DFT results

Compound	Symmetry	System	Functional	Remark	Result
antifluorite K₂Te	-	V_Te	r2SCAN+rVV10 with HSE06 band edges	further charges may be stable	number of unpaired electrons in the +2 charge state 0.00; number of unpaired electrons in the +1 charge state 1; number of unpaired electrons in the 0 charge state 0.00
ilmenite-type CuVO3	R-3	Cl on O's site	r2SCAN with HSE06 band edges	further charges may be stable	number of unpaired electrons in the +1 charge state 0.00; number of unpaired electrons in the 0 charge state 1
monoclinic La₂SiO₅	#15	Zr_La, 8f site at (0.15, 0.12, 0.83)	r2SCAN with HSE06 band edges	-	number of unpaired electrons in the +1 charge state 0.00; number of unpaired electrons in the 0 charge state 1
rhombohedral Lu₆WO₁₂	#148	Zr_Lu	r2SCAN with HSE06 band edges	further charges may be stable	number of unpaired electrons in the +1 charge state 0.00; number of unpaired electrons in the 0 charge state 1
AsS2	P21	N on S's site, site 2a at 0.32 0.51 0.98	r2SCAN+rVV10 with HSE06 band edges	-	number of unpaired electrons in the 0 charge state 1; number of unpaired electrons in the -1 charge state 0.00
Sr3B2S6	C2/c	Sr vacancy, site 4e at 0 0.02 0.25	r2SCAN with HSE06 band edges	-	number of unpaired electrons in the +2 charge state 0.00; number of unpaired electrons in the 0 charge state 0.00; number of unpaired electrons in the -1 charge state 1; number of unpaired electrons in the -2 charge state 0.00
orthorhombic Ag₃NbSe₂S₂	#35	N_S	r2SCAN+rVV10 with HSE06 band edges	further charges may be stable	number of unpaired electrons in the 0 charge state 1; number of unpaired electrons in the -1 charge state 0.00
SrCa4O5	C2/m	La on Sr's site	r2SCAN with HSE06 band edges	further charges may be stable	number of unpaired electrons in the +1 charge state 0.00; number of unpaired electrons in the 0 charge state 1
monoclinic Sr₃Al₂P₄	#15	Pᵢ	r2SCAN with HSE06 band edges	-	number of unpaired electrons in the +1 charge state 0.00; number of unpaired electrons in the 0 charge state 1; number of unpaired electrons in the -1 charge state 0.00
La2Ti2O7	P21	interstitial O	r2SCAN with HSE06 band edges	-	number of unpaired electrons in the +3 charge state 1; number of unpaired electrons in the +2 charge state 0.00; number of unpaired electrons in the 0 charge state 0.00; number of unpaired electrons in the -2 charge state 0.00
alpha-Si₃N₄	-	H_N, site 2a: 0 0 0.29	r2SCAN with HSE06 band edges	further charges may be stable	number of unpaired electrons in the +2 charge state 0.00; number of unpaired electrons in the 0 charge state 0.00; number of unpaired electrons in the -1 charge state 1; number of unpaired electrons in the -2 charge state 0.00
chalcopyrite CdSiSb₂	-	Ni_Cd	r2SCAN+rVV10 with HSE06 band edges	-	number of unpaired electrons in the 0 charge state 2; number of unpaired electrons in the -1 charge state 1; number of unpaired electrons in the -2 charge state 0.00
3R beta-CuSCN	R3m	N on S's site	r2SCAN with HSE06 band edges	-	number of unpaired electrons in the 0 charge state 1; number of unpaired electrons in the -1 charge state 0.00
orthorhombic Ca₅Ga₂As₆	#55	Te_As, 4h site at (0.16, 0.1, 0.5)	r2SCAN with HSE06 band edges	-	number of unpaired electrons in the +1 charge state 0.00; number of unpaired electrons in the 0 charge state 1; number of unpaired electrons in the -1 charge state 0.00
rock-salt SrS	Fm-3m	interstitial Sr	r2SCAN+rVV10 with HSE06 band edges	further charges may be stable	number of unpaired electrons in the +2 charge state 0.00; number of unpaired electrons in the +1 charge state 1
cubic Y(BH₄)₃	#226	Liᵢ	r2SCAN with HSE06 band edges	-	number of unpaired electrons in the +1 charge state 0.00; number of unpaired electrons in the 0 charge state 1
tetragonal CuAl₃As₂Se₂	#115	As_Se	r2SCAN with HSE06 band edges	-	number of unpaired electrons in the 0 charge state 1; number of unpaired electrons in the -1 charge state 0.00
Mg2TeSe	Cm	interstitial Te	r2SCAN+rVV10 with HSE06 band edges	-	number of unpaired electrons in the +2 charge state 0.00; number of unpaired electrons in the 0 charge state 0.00; number of unpaired electrons in the -1 charge state 1
α-Li₃BO₃	-	N_O, crystallographic site 4e, x/a = 0.14, y/b = 0.17, z/c = 0.72	r2SCAN with HSE06 band edges	-	number of unpaired electrons in the 0 charge state 1; number of unpaired electrons in the -1 charge state 0.00